Simulation summary

CaCN2 in No. 166 was studied in diffusion Monte Carlo on cohesion (with LDA's fixed nodes), where its cohesive energy E_coh from diffusion quantum Monte Carlo equals 5.73 eV/atom. Within DFT (r2SCAN), Rh2CaP2 in No. 139 is found to have a ρ of 6.57 g cm⁻³, a decomposition energy ΔEd (compound minus competing phases) of 33 meV/atom, an energy of cohesion of 5.01 eV/atom and a DOS at EF of 0.62 per eV per atom. Within DFT (r2SCAN), Zr2HfC in P63/mmc (on the lattice of Zr2RuC) is found to have a computed energy band gap of 0.0 eV. PdHgS2 in No. 14 was studied in r2SCAN+rVV10, where its cell volume per atom equals 20 Å^3/atom.